Computed values

crystal  space group  method  result
La3Ga3Si2  Cmcm  r²SCAN  EFG tensor eigenvalue V_zz for Si -3.06 ×10²¹ V/m²; asymmetry parameter of the electric field gradient at Si 0.44
Ba6PS4  Cmcm  r2SCAN+rVV10  EFG tensor eigenvalue V_zz for P -3.51 ×10²¹ V/m²; asymmetry parameter of the electric field gradient at P 0.72
Mg8PdAu2  Immm  r²SCAN  EFG tensor eigenvalue V_zz for Pd -3.31 ×10²¹ V/m²; asymmetry parameter of the electric field gradient at Pd 0.87; magnitude of the Pd quadrupole coupling constant 52.8 MHz; highest Pd NQR frequency 14.3 MHz
Ba5Nb3O3F20  P63/m  r²SCAN  EFG tensor eigenvalue V_zz for Nb -11.1 ×10²¹ V/m²; asymmetry parameter of the electric field gradient at Nb 0.68; magnitude of the Nb quadrupole coupling constant 86.1 MHz; highest Nb NQR frequency 13.8 MHz; EFG tensor eigenvalue V_zz for O -3.90 ×10²¹ V/m²; asymmetry parameter of the electric field gradient at O 0.18
Sr3InAlO6  R-3c  r²SCAN  EFG tensor eigenvalue V_zz for Sr 5.62 ×10²¹ V/m²; asymmetry parameter of the electric field gradient at Sr 0.49; magnitude of the Sr quadrupole coupling constant 41.4 MHz; highest Sr NQR frequency 6.77 MHz; EFG tensor eigenvalue V_zz for In -11.7 ×10²¹ V/m²; asymmetry parameter of the electric field gradient at In 0.00
MgB4O7  Cmcm  r²SCAN  EFG tensor eigenvalue V_zz for Mg 1.08 ×10²¹ V/m²; asymmetry parameter of the electric field gradient at Mg 0.34; magnitude of the Mg quadrupole coupling constant 5.21 MHz; highest Mg NQR frequency 1.53 MHz
Ni8Ga2Si  C2/m  r²SCAN  EFG tensor eigenvalue V_zz for Ga -3.26 ×10²¹ V/m²; asymmetry parameter of the electric field gradient at Ga 0.64; magnitude of the Ga quadrupole coupling constant 13.5 MHz; highest Ga NQR frequency 7.20 MHz; EFG tensor eigenvalue V_zz for Si -1.41 ×10²¹ V/m²; asymmetry parameter of the electric field gradient at Si 0.48
YGeBi  Cmcm  r2SCAN+rVV10  EFG tensor eigenvalue V_zz for Y -1.84 ×10²¹ V/m²; asymmetry parameter of the electric field gradient at Y 0.13; EFG tensor eigenvalue V_zz for Ge -9.37 ×10²¹ V/m²; asymmetry parameter of the electric field gradient at Ge 0.14; magnitude of the Ge quadrupole coupling constant 44.4 MHz; highest Ge NQR frequency 7.39 MHz
BiScCr2O6  R3  r2SCAN+U  EFG tensor eigenvalue V_zz for Bi 14.4 ×10²¹ V/m²; asymmetry parameter of the electric field gradient at Bi 0.00; magnitude of the Bi quadrupole coupling constant 147 MHz; highest Bi NQR frequency 24.6 MHz; EFG tensor eigenvalue V_zz for Sc 2.84 ×10²¹ V/m²; asymmetry parameter of the electric field gradient at Sc 0.00
BaYAlS4  P21/m  r2SCAN+rVV10  EFG tensor eigenvalue V_zz for Al 0.83 ×10²¹ V/m²; asymmetry parameter of the electric field gradient at Al 0.52; magnitude of the Al quadrupole coupling constant 2.93 MHz; highest Al NQR frequency 0.839 MHz
Sc8SiSe4S3  R-3m  r²SCAN  EFG tensor eigenvalue V_zz for Si 0.06 ×10²¹ V/m²; asymmetry parameter of the electric field gradient at Si 0.00; EFG tensor eigenvalue V_zz for S 0.65 ×10²¹ V/m²; asymmetry parameter of the electric field gradient at S 0.35; magnitude of the S quadrupole coupling constant 1.09 MHz; highest S NQR frequency 0.555 MHz
MnAlO(PO4)  P21/c  r2SCAN+U  EFG tensor eigenvalue V_zz for Mn 5.43 ×10²¹ V/m²; asymmetry parameter of the electric field gradient at Mn 0.43; magnitude of the Mn quadrupole coupling constant 43.4 MHz; highest Mn NQR frequency 12.6 MHz; EFG tensor eigenvalue V_zz for Al 1.54 ×10²¹ V/m²; asymmetry parameter of the electric field gradient at Al 0.45
AgCoSe2  C2/m  r²SCAN  EFG tensor eigenvalue V_zz for Ag -17.9 ×10²¹ V/m²; asymmetry parameter of the electric field gradient at Ag 0.03
Ta2V4Co3C3  C2/c  r²SCAN  EFG tensor eigenvalue V_zz for Ta 8.41 ×10²¹ V/m²; asymmetry parameter of the electric field gradient at Ta 0.30; magnitude of the Ta quadrupole coupling constant 644 MHz; highest Ta NQR frequency 137 MHz
CsNa3Tl2I6  C2/m  r2SCAN+rVV10  EFG tensor eigenvalue V_zz for Cs -5.63 ×10²¹ V/m²; asymmetry parameter of the electric field gradient at Cs 0.47; magnitude of the Cs quadrupole coupling constant 0.467 MHz; highest Cs NQR frequency 0.098 MHz; EFG tensor eigenvalue V_zz for Tl -3.34 ×10²¹ V/m²; asymmetry parameter of the electric field gradient at Tl 0.12
NaInHfCl6  P-31c  r2SCAN+rVV10  EFG tensor eigenvalue V_zz for Cl 6.70 ×10²¹ V/m²; asymmetry parameter of the electric field gradient at Cl 0.33; magnitude of the Cl quadrupole coupling constant 13.2 MHz; highest Cl NQR frequency 6.74 MHz
TlCaTiCl6  C2/c  r2SCAN+U+rVV10  EFG tensor eigenvalue V_zz for Tl -2.47 ×10²¹ V/m²; asymmetry parameter of the electric field gradient at Tl 0.65; EFG tensor eigenvalue V_zz for Ca 0.98 ×10²¹ V/m²; asymmetry parameter of the electric field gradient at Ca 0.26; magnitude of the Ca quadrupole coupling constant 0.970 MHz; highest Ca NQR frequency 0.206 MHz
La6Rh3Ag  P21/m  r²SCAN  EFG tensor eigenvalue V_zz for Ag -4.39 ×10²¹ V/m²; asymmetry parameter of the electric field gradient at Ag 0.61
NaAgSn2I6  R3  r2SCAN+rVV10  EFG tensor eigenvalue V_zz for Na 0.021 ×10²¹ V/m²; asymmetry parameter of the electric field gradient at Na 0.00; magnitude of the Na quadrupole coupling constant 0.052 MHz; highest Na NQR frequency 0.026 MHz; EFG tensor eigenvalue V_zz for Ag -0.09 ×10²¹ V/m²; asymmetry parameter of the electric field gradient at Ag 0.00
TaCoAu2  P4mm  r²SCAN  EFG tensor eigenvalue V_zz for Ta 7.62 ×10²¹ V/m²; asymmetry parameter of the electric field gradient at Ta 0.00; magnitude of the Ta quadrupole coupling constant 584 MHz; highest Ta NQR frequency 125 MHz; EFG tensor eigenvalue V_zz for Co 2.84 ×10²¹ V/m²; asymmetry parameter of the electric field gradient at Co 0.00
Sc2ZnAl5  Pbam  r²SCAN  EFG tensor eigenvalue V_zz for Sc 0.10 ×10²¹ V/m²; asymmetry parameter of the electric field gradient at Sc 0.13; magnitude of the Sc quadrupole coupling constant 0.550 MHz; highest Sc NQR frequency 0.118 MHz; EFG tensor eigenvalue V_zz for Zn 2.74 ×10²¹ V/m²; asymmetry parameter of the electric field gradient at Zn 0.04
PbThI6  P-31c  r2SCAN+rVV10  EFG tensor eigenvalue V_zz for Pb 0.81 ×10²¹ V/m²; asymmetry parameter of the electric field gradient at Pb 0.00; EFG tensor eigenvalue V_zz for Th 0.173 ×10²¹ V/m²; asymmetry parameter of the electric field gradient at Th 0.00; magnitude of the Th quadrupole coupling constant 13.0 MHz; highest Th NQR frequency 3.90 MHz
Sr8As5S  I-4  r2SCAN+rVV10  EFG tensor eigenvalue V_zz for S 1.95 ×10²¹ V/m²; asymmetry parameter of the electric field gradient at S 0.00; magnitude of the S quadrupole coupling constant 3.28 MHz; highest S NQR frequency 1.64 MHz
Sr12As5N2  C2/m  r2SCAN+rVV10  EFG tensor eigenvalue V_zz for N -0.70 ×10²¹ V/m²; asymmetry parameter of the electric field gradient at N 0.63; magnitude of the N quadrupole coupling constant 0.347 MHz; highest N NQR frequency 0.315 MHz
AsSBr  P21/c  r2SCAN+rVV10  EFG tensor eigenvalue V_zz for As -18.1 ×10²¹ V/m²; asymmetry parameter of the electric field gradient at As 0.58; magnitude of the As quadrupole coupling constant 136 MHz; highest As NQR frequency 71.7 MHz; EFG tensor eigenvalue V_zz for S -16.2 ×10²¹ V/m²; asymmetry parameter of the electric field gradient at S 0.66
Sc3ZrZn2  P4/mmm  r²SCAN  EFG tensor eigenvalue V_zz for Zr 0.67 ×10²¹ V/m²; asymmetry parameter of the electric field gradient at Zr 0.00; magnitude of the Zr quadrupole coupling constant 2.83 MHz; highest Zr NQR frequency 0.850 MHz; EFG tensor eigenvalue V_zz for Zn -0.86 ×10²¹ V/m²; asymmetry parameter of the electric field gradient at Zn 0.00
Ti3Ir2In3  P-62m  r²SCAN  EFG tensor eigenvalue V_zz for Ti 5.36 ×10²¹ V/m²; asymmetry parameter of the electric field gradient at Ti 0.36; magnitude of the Ti quadrupole coupling constant 32.0 MHz; highest Ti NQR frequency 6.77 MHz; EFG tensor eigenvalue V_zz for In -8.14 ×10²¹ V/m²; asymmetry parameter of the electric field gradient at In 0.46
ThSe2  Pnma  r2SCAN+rVV10  EFG tensor eigenvalue V_zz for Th -18.9 ×10²¹ V/m²; asymmetry parameter of the electric field gradient at Th 0.45; magnitude of the Th quadrupole coupling constant 1421 MHz; highest Th NQR frequency 411 MHz
NaSrBi  P-62m  r2SCAN+rVV10  EFG tensor eigenvalue V_zz for Na -0.33 ×10²¹ V/m²; asymmetry parameter of the electric field gradient at Na 0.62; magnitude of the Na quadrupole coupling constant 0.835 MHz; highest Na NQR frequency 0.443 MHz; EFG tensor eigenvalue V_zz for Sr 4.26 ×10²¹ V/m²; asymmetry parameter of the electric field gradient at Sr 0.11
MgNiSn4  I4/mcm  r²SCAN  EFG tensor eigenvalue V_zz for Mg -0.64 ×10²¹ V/m²; asymmetry parameter of the electric field gradient at Mg 0.00; magnitude of the Mg quadrupole coupling constant 3.07 MHz; highest Mg NQR frequency 0.920 MHz; EFG tensor eigenvalue V_zz for Ni -2.41 ×10²¹ V/m²; asymmetry parameter of the electric field gradient at Ni 0.00
Pb5Bi2Te2Se6  P-3m1  r2SCAN+rVV10  EFG tensor eigenvalue V_zz for Bi 0.105 ×10²¹ V/m²; asymmetry parameter of the electric field gradient at Bi 0.00; magnitude of the Bi quadrupole coupling constant 1.07 MHz; highest Bi NQR frequency 0.179 MHz; EFG tensor eigenvalue V_zz for Te -3.41 ×10²¹ V/m²; asymmetry parameter of the electric field gradient at Te 0.00
RbAg2IBr2  P21/m  r2SCAN+rVV10  EFG tensor eigenvalue V_zz for I 29.4 ×10²¹ V/m²; asymmetry parameter of the electric field gradient at I 0.26; magnitude of the I quadrupole coupling constant 490 MHz; highest I NQR frequency 145 MHz